Simulation summary

Task: estimate the PBEsol result for CrPt in No. 123 (uniaxial [001] strain of -2%).
Answer: mean transverse strain 0.596 %